Simulation summary

DFT (r2SCAN) gives NiCo5Fe2 (#139) an electric field gradient Vzz at Fe of 1.38 ×10²¹ V/m², an asymmetry parameter η of the Fe EFG tensor of 0.21, an electric field gradient Vzz at Ni of -0.75 ×10²¹ V/m², an asymmetry parameter η of the Ni EFG tensor of 0.00, a size of the Ni NMR quadrupolar coupling CQ of 2.94 MHz and a highest zero-field quadrupole resonance frequency of the Ni nuclei of 1.47 MHz.